Computed values

Calculations on R-3m KLaTe2(0001) on P3221 SiO2(10-10) with r²SCAN+rVV10 yield a closest atomic contact across the interface of 2.60 Å.

With DFT-r2SCAN, we obtain for AgSnO(AsO4) [C2/c] an average phonon frequency of the Ag atoms of 88 1/cm, an average phonon frequency of the Sn atoms of 203 1/cm, an average phonon frequency of the As atoms of 328 1/cm and an average phonon frequency of the O atoms of 448 1/cm.

With r²SCAN+rVV10, we obtain for monoclinic Ca2La3YTe6 [C2/m] an average volume per atom of 32 Å³/atom.

Calculations on hexagonal MgSn5 [P-62m] with DFT-PBEsol yield an enthalpy of formation of 0.0 eV per atom.

With r²SCAN shifted to the HSE06 gap, we obtain for orthorhombic K2GeO3 [Cmc21] a n_a(589 nm) of 1.62, an index of refraction for b-polarized light (589 nm) of 1.61 and a refractive index along the c axis at 589 nm of 1.60.

Calculations on Ni2ZrGe [P63/mmc] with DFT-r2SCAN yield an enthalpy of formation of -0.6 eV per atom.

Calculations on cubic ordered Mg0.75Hg0.25Se [P-43m] with r²SCAN+rVV10 yield a specific heat c_v at 298 K of 0.315 kJ/(kg K).

With DFT-HSE06, we obtain for the (001) monoclinic BaTeSe2 surface [C2/c] (film 3.6 angstroms in thickness) a surface ionization potential (IP) of 5.1 eV.

With r²SCAN with HSE06 band edges, we obtain for a native bismuth interstitial (Bi_i) in tetragonal AgBi4F13 [I-4] (remark: further charges may be stable) an emission linewidth at 300 K for hole capture by the +2 charge state of 0.67 eV.

Calculations on orthorhombic Pr(HPO3)(H2PO2)·2H2O [P212121] with r²SCAN+rVV10 yield an enthalpy of formation of -1.7 eV per atom.

With r²SCAN+rVV10, we obtain for triclinic C10H10Br8N2Sn [P-1] a rate of change of the band gap with pressure of 38.3 meV/GPa, a theoretical volumetric deformation potential of the energy gap of -0.52 eV, a theoretical derivative of the smallest direct gap with respect to ln V of -0.70 eV and a bulk modulus B of 13.6 GPa.

Calculations on trigonal Rb3Cu2PdF9 [P-3m1] with DFT-HSE06 yield a theoretical band-gap energy of 2.6 eV.

With mBEEF, we obtain for a neutral vacant indium site (VIn) (site 3 of 6) in monoclinic In2NP [Cm] (36-atom supercell, referenced to the pure elements) (remark: doubtful: it includes the strain energy of another functional's geometry) a ΔE_f of 4.7 eV.

Calculations on trigonal CdI [P-3m1] with r²SCAN+rVV10 shifted to the HSE06 gap yield a refractive index extrapolated to infinite wavelength of 2.35, an optical permittivity ε_opt of 5.50, a refractive index at a wavelength of 589 nm of 2.55, a long-wavelength refractive-index anisotropy of 0.186, an optical birefringence at 589 nm of 0.317 and a direct optical absorption onset E_onset at 1 μm⁻¹ of 2.63 eV.

With r²SCAN+rVV10, we obtain for monoclinic Y6SnGe2Se3 [C2/m] a reflectivity at 450 nm of 34 %, a reflectivity at 550 nm of 35 %, a reflectivity at 633 nm of 36 % and a reflectivity at 650 nm of 37 %.

Calculations on NaTiO2 [C2/m] with r²SCAN+U yield a shear modulus μ of 68.7 GPa, a tensile modulus of 172 GPa, a negative ratio of transverse to axial strain of 0.25, a calculated density of 3.87 g/cm³, a bulk modulus B of 110 GPa and a universal anisotropy index A^U of 0.88.